Computed values

[r²SCAN+D3(BJ)] InSbSSe2, neutral Se vacancy (next to 3 Sb) in a sheet, 35-atom cell (remark: doubtful): ionization potential = 5.36 eV
[r²SCAN+rVV10] NpOBr4 (I4/m, #87): cell volume per atom = 29.7 Å3/atom
[r²SCAN+rVV10] Sc3CAs (Cmcm, #63): cell volume per atom = 17.2 Å3/atom
[DFT-PBEsol] GaAl4P4As (I-4): static k value = 11.2
[DFT (r2SCAN)] CrSn2Se4 (chromium tin selenide) (Pbam, #55): d ln M/d ln V = 0.30
[r²SCAN+rVV10] TlGaPaCl6 (thallium gallium protactinium chloride) (P-31c, #163): ΔE_hull = 78 meV/atom, cohesive energy of the solid = 3.94 eV/atom, density = 4.02 g/cm3, DFT+SOC formation energy = -1.677 eV/atom
[hybrid DFT (HSE06)] NaMgH3 (sodium magnesium hydride) (P6_3/mmc, #194): computed Eg = 3.07 eV
[DFT-PBEsol] V3Mn3C (vanadium manganese carbide) (Fd-3m, #227), (111)-oriented surface: specific surface energy = 3.02 J m⁻²